Simulation summary

According to r2SCAN+U, RhFeCa3O6 (R-3c, #167) has a frequency-pressure slope of the highest phonon mode of 4.6 cm-1/GPa, a γ_i of the highest-frequency mode of 0.95, a lowest Grüneisen parameter among modes from 50 cm-1 upward of 0.85 and a modulus of volume elasticity of 136 GPa. At the r²SCAN level, BaMg4Au4 (P42/nmc) shows a zz component of the Ba electric-field-gradient tensor in its principal axis system of -3.94 ×10²¹ V/m², an EFG asymmetry parameter η at the Ba site of 0.00, a magnitude of the Ba quadrupole coupling constant of 22.5 MHz, a highest nuclear quadrupole resonance frequency of barium of 11.2 MHz, a zz component of the Mg electric-field-gradient tensor in its principal axis system of 0.59 ×10²¹ V/m² and an EFG asymmetry parameter η at the Mg site of 0.90. According to r²SCAN, ScYCS (R3m, #160) has a zz component of the C electric-field-gradient tensor in its principal axis system of 0.26 ×10²¹ V/m², an EFG asymmetry parameter η at the C site of 0.00, a zz component of the S electric-field-gradient tensor in its principal axis system of 1.10 ×10²¹ V/m², an EFG asymmetry parameter η at the S site of 0.00, a magnitude of the S quadrupole coupling constant of 1.84 MHz and a highest nuclear quadrupole resonance frequency of sulfur of 0.921 MHz. At the r2SCANh level, AuAg2Na3F6 (C2/m, #12) (+0.8% biaxial strain in the (001) plane) shows a theoretical band gap of 3.21 eV. At the r²SCAN level, Ta2Co2In (P4/mbm) shows a theoretical band gap with SOC of 0.00 eV. At the HSE06 level, MnSbS2 (P2/c) shows a theoretical band gap of 0.00 eV. According to r2SCAN+rVV10, Zn_Pd (next to 2 Pd, 6 Ru and 4 Ta) in Pd3Ru3Ta2 (Pmmm, #47) (1 in 12) has a substitution energy of 0.11 eV. According to r²SCAN, RhZn3Tl2F12 (C2/m, #12) has a magnetization M of 0.06 μ_B/atom. At the PBEsol level, neutral Pd_Au in GaAu2PdSc4 (R-3m, #166) (32-atom cell, from the pure elements) shows an E_form of -0.15 eV. At the r²SCAN level, Ca2Fe2P2N (C2/m) shows an energy above the hull (EAH) of 0.0 meV per atom, an E_coh of 4.54 eV atom⁻¹ and a theoretical density of 3.86 g cm⁻³. At the r2SCAN+rVV10 shifted to the HSE06 gap level, Fr4PoSe (P4/mmm, #123) shows a theoretical absorption edge offset above E_g of 0.59 eV, a direct optical absorption onset E_onset at 10 μm⁻¹ of 3.07 eV, a coefficient of direct absorption for 589 nm light of 0.18 per μm and a theoretical maximum power conversion efficiency of a 0.5 μm thick solar cell from direct absorption of 12.5 %. At the r²SCAN level, Nb_Sc (7-fold site) in Ir3Sc4 (R-3m, #166) (1 in 16) shows a lattice parameter along the a axis of 4.511 Å, a lattice parameter c of 22.11 Å, a ⟨d⟩ from the doped site to its 7 NNs of 2.693 Å and a per-atom volume change ΔV/V_0 of -0.235 %. At the r2SCAN+U level, NbCoSr4O8 (Cmmm, #65) (at 300 K) shows an intragrain lattice thermal conductivity along a for a grain size of 100 nm of 4.8 W/(m K), a κ_L ∥ b (within one 100 nm grain) of 3.6 W/(m K) and a κ_L along c in a single 100 nm grain of 4.6 W/(m K). At the r2SCAN+rVV10 level, neutral V_Se in tetradymite-type Sb2Te2Se (R-3m, #166) (Se-rich) shows an E_form of 2.07 eV. At the HSE06 level, Li_Cd in CdAg2O4 (I4_1/a, #88) (remark: further charges may be stable) shows a trap level E_t − E_v (-1/+1) of 0.64 eV and a trap depth E_c − E_t (-1/+1) of 1.51 eV. According to r2SCAN+rVV10, Zn2AgCsCl6 (C2/c, #15) has a theoretical band gap of 3.20 eV.